{"compound": "trigonal MoTa3N2", "space_group": "P3m1", "system": "-1.5% (0001) biaxial strain", "method": "r2SCAN", "strain component in the direction normal to (0001) [%]": 2.045}
{"compound": "rhombohedral MgCN2 (magnesium cyanamide)", "space_group": "R-3m", "system": "+0.75% (0001) biaxial strain", "method": "HSE06", "strain component in the direction normal to (0001) [%]": -0.225}
{"compound": "trigonal Hg5MgSe4Te2", "space_group": "P3m1", "system": "+1% (0001) biaxial strain", "method": "r2SCAN", "strain component in the direction normal to (0001) [%]": -0.830}
{"compound": "trigonal Mg4S2SeTe", "space_group": "P3m1", "system": "-2% (0001) biaxial strain", "method": "PBEsol", "strain component in the direction normal to (0001) [%]": 2.087}